compound  symmetry  method  remark  result
Cu$_{2}$AgSn  P$\bar{6}$m2  DFT-PBEsol  -  unit cell volume (Z = 1) 69.26 Å³
Ta4S  P4/nmm  r2SCAN+D4  -  cell volume V (10 atoms) 175.5 Å³
In4GaB2As7  Imm2  DFT-PBEsol  -  unit cell volume 631.0 Å³; number of atoms in the cell 28; volume per atom 22.53 Å³
K2Tl2Al3F13  P21/c  r2SCAN+rVV10  -  volume of the unit cell (Z = 2) 565.6 Å³
Co$_{2}$Al  Cmmm  MEAM (force field)  doubtful: it relaxed to a cell whose proportions differ from the given one's by over 8%  cell volume V 142.5 Å³; number of formula units Z 4; volume per atom 11.88 Å³
In$_{2}$Ga$_{3}$AlSb$_{6}$  P3m1  DFT-PBEsol  -  unit-cell volume 367.9 Å³; number of formula units Z 1
ordered Sr$_{0.5}$Ca$_{0.5}$F$_{2}$  Cmmm  DFT (LDA)  -  conventional cell volume (12 atoms) 199.8 Å³
Rb$_{2}$MoF$_{4}$Br$_{2}$  I4/mmm  DFT-r2SCAN  -  volume of the unit cell (18 atoms) 428.9 Å³; volume per atom 23.83 Å³
VPdCuP$_{2}$  Pnma  r2SCAN+rVV10  -  unit-cell volume 270.4 Å³; number of formula units Z 4
Ag$_{2}$TlInS$_{4}$  I$\bar{4}$  BEEF-vdW  -  volume of the unit cell (16 atoms) 425.7 Å³; volume per atom 26.61 Å³
CaAu2Si2  Fmmm  DFT-HSE06  -  cell volume V (20 atoms) 378.2 Å³; volume per atom 18.91 Å³
NbTa$_{8}$  I4/mmm  BEEF-vdW  -  unit cell volume 330.1 Å³; number of atoms in the cell 18